- PtPbO4 (Cmmm): optB86b-vdW density of states within about 0.2 eV of the Fermi level 0.241 states/eV per atom